First-principles data

We ran DFT (LDA) on rhombohedral Hg3CdS3Se [R3m, rhombohedral] and found that its cell volume V (hexagonal axes) is 603.9 Å³ and its number of atoms in the cell is 24.
When monoclinic VAlZn4O8 [P2/m, monoclinic] is calculated with RPBE, the volume of the unit cell (Z = 1) is 151.1 Å³ and the volume per atom is 10.79 Å³.
When zinc-blende FeN [F-43m] is calculated with WC, the unit cell volume (8 atoms) is 73.83 Å³.
When cubic silver oxide [Pn-3m, cubic] is calculated with SevenNet-0 (machine-learned potential), the unit cell volume is 113.2 Å³, the number of formula units Z is 2 and the volume per atom is 18.87 Å³.
When BaHf(PO4)2 [C2/m] is calculated with DFT (r2SCAN), the cell volume is 358.1 Å³ and the number of atoms in the cell is 24.
When rhombohedral HgPbS2 [R-3m, rhombohedral] is calculated with DFT (PBEsol), the unit cell volume (hexagonal axes) is 274.5 Å³, the number of formula units Z is 3 and the volume per atom is 22.87 Å³.
We ran MACE-MPA-0+D3(BJ) (machine-learned potential) on BiSbS3 [Cm] and found that its volume of the conventional unit cell (Z = 4) is 484.7 Å³.
When rhombohedral CuAl [R-3m, rhombohedral] is calculated with PET-MAD-S 1.6 (machine-learned potential), the unit cell volume (hexagonal axes, 6 atoms) is 80.22 Å³.